DFT results

According to r²SCAN+rVV10, La6SnAs4 (Cmcm, orthorhombic) has a La 5d orbital occupancy per atom of 2.0, a La 4f orbital occupancy per atom of 0.1, an E_F-referenced center of mass of the occupied La 4f partial DOS of -1.81 eV, a Sn 5s orbital occupancy per atom of 1.4, an E_F-referenced center of mass of the occupied Sn 5s partial DOS of -6.73 eV and a Sn 5p orbital occupancy per atom of 3.1.
According to r²SCAN+U, PaNbMoO6 (P-31c, trigonal) has a Pa 6d orbital occupancy per atom of 1.5, a centre of gravity of the occupied Pa 6d states with respect to the top of the valence band of -6.18 eV, a Pa 5f orbital occupancy per atom of 1.6, a centre of gravity of the occupied Pa 5f states with respect to the top of the valence band of -4.16 eV, a Nb 4d orbital occupancy per atom of 2.7 and a centre of gravity of the occupied Nb 4d states with respect to the top of the valence band of -5.27 eV.
At the r2SCAN level, beta-RbSmMo2O8 shows an O 2p orbital occupancy per atom of 4.8 and a centre of gravity of the occupied O 2p states with respect to the top of the valence band of -1.92 eV.
At the r2SCAN level, Co2PdPt3 (P4/mmm, tetragonal) shows a Co 3d orbital occupancy per atom of 7.6, an E_F-referenced center of mass of the occupied Co 3d partial DOS of -2.79 eV, a Pd 4d orbital occupancy per atom of 9.3, an E_F-referenced center of mass of the occupied Pd 4d partial DOS of -2.67 eV, a Pt 5d orbital occupancy per atom of 9.0 and an E_F-referenced center of mass of the occupied Pt 5d partial DOS of -3.57 eV.
According to r²SCAN+rVV10, Ba2GeS4 (Ama2, orthorhombic) has a Ba 5p orbital occupancy per atom of 6.0, a centre of gravity of the occupied Ba 5p states with respect to the top of the valence band of -11.70 eV, a Ge 4s orbital occupancy per atom of 1.2, a centre of gravity of the occupied Ge 4s states with respect to the top of the valence band of -9.36 eV, a Ge 4p orbital occupancy per atom of 2.2 and a S 3p orbital occupancy per atom of 5.0.
At the r2SCAN level, Zr4CoSn (P4/mcc, tetragonal) shows a Sn 5p orbital occupancy per atom of 3.0 and an E_F-referenced center of mass of the occupied Sn 5p partial DOS of -2.82 eV.
At the r2SCAN level, Ta4Ga2N (Pbam) shows a N 2p orbital occupancy per atom of 4.0 and an E_F-referenced center of mass of the occupied N 2p partial DOS of -6.62 eV.
At the r²SCAN+rVV10 level, Rb2SeBr2Cl4 (I4/mmm, tetragonal) shows a Rb 4p orbital occupancy per atom of 6.0, a centre of gravity of the occupied Rb 4p states with respect to the top of the valence band of -9.14 eV, a Se 4p orbital occupancy per atom of 3.1, a Br 4p orbital occupancy per atom of 5.4, a centre of gravity of the occupied Br 4p states with respect to the top of the valence band of -1.32 eV and a Cl 3p orbital occupancy per atom of 5.4.
According to r2SCAN, RhPdP (P4/nmm, tetragonal) has a Rh 4d orbital occupancy per atom of 8.1, an E_F-referenced center of mass of the occupied Rh 4d partial DOS of -3.85 eV, a Pd 4d orbital occupancy per atom of 9.2, an E_F-referenced center of mass of the occupied Pd 4d partial DOS of -3.25 eV, a P 3p orbital occupancy per atom of 3.4 and an E_F-referenced center of mass of the occupied P 3p partial DOS of -5.75 eV.
At the r2SCAN level, ScTaGe (I4/mmm, tetragonal) shows a Sc 3d orbital occupancy per atom of 1.8, an E_F-referenced center of mass of the occupied Sc 3d partial DOS of -1.64 eV, a Ta 5d orbital occupancy per atom of 4.1, an E_F-referenced center of mass of the occupied Ta 5d partial DOS of -2.11 eV, a Ge 4s orbital occupancy per atom of 1.4 and an E_F-referenced center of mass of the occupied Ge 4s partial DOS of -8.97 eV.
According to r2SCAN, La4Zn2In (R-3m, rhombohedral) has an In 5s orbital occupancy per atom of 1.2, an E_F-referenced center of mass of the occupied In 5s partial DOS of -5.31 eV, an In 5p orbital occupancy per atom of 2.2 and an E_F-referenced center of mass of the occupied In 5p partial DOS of -1.46 eV.
At the r2SCAN level, RhPdSn6 (C2/m, monoclinic) shows a Sn 5p orbital occupancy per atom of 2.5 and an E_F-referenced center of mass of the occupied Sn 5p partial DOS of -3.47 eV.
At the r2SCAN level, Ge(PO4)F (Pnma, orthorhombic) shows a Ge 4s orbital occupancy per atom of 0.5, a centre of gravity of the occupied Ge 4s states with respect to the top of the valence band of -9.74 eV, a Ge 4p orbital occupancy per atom of 0.9, a centre of gravity of the occupied Ge 4p states with respect to the top of the valence band of -6.53 eV, a P 3p orbital occupancy per atom of 1.1 and a centre of gravity of the occupied P 3p states with respect to the top of the valence band of -5.44 eV.
At the r2SCAN level, CaMgRhGe2 (I-4m2, tetragonal) shows a Rh 4d orbital occupancy per atom of 8.6, an E_F-referenced center of mass of the occupied Rh 4d partial DOS of -2.27 eV, a Ge 4s orbital occupancy per atom of 1.5, an E_F-referenced center of mass of the occupied Ge 4s partial DOS of -8.86 eV, a Ge 4p orbital occupancy per atom of 3.5 and an E_F-referenced center of mass of the occupied Ge 4p partial DOS of -2.78 eV.
At the r2SCAN level, Na3MnSc3Se8 (R-3m, rhombohedral) shows a Mn 3d orbital occupancy per atom of 5.3, a centre of gravity of the occupied Mn 3d states with respect to the top of the valence band of -3.42 eV, a Sc 3d orbital occupancy per atom of 1.6, a Se 4p orbital occupancy per atom of 4.8 and a centre of gravity of the occupied Se 4p states with respect to the top of the valence band of -2.28 eV.
At the r2SCAN level, SrYIn (Pnma, orthorhombic) shows an Y 4d orbital occupancy per atom of 1.9, a centre of gravity of the occupied Y 4d states with respect to the top of the valence band of -1.25 eV, an In 5s orbital occupancy per atom of 1.4, a centre of gravity of the occupied In 5s states with respect to the top of the valence band of -5.31 eV, an In 5p orbital occupancy per atom of 3.2 and a centre of gravity of the occupied In 5p states with respect to the top of the valence band of -1.11 eV.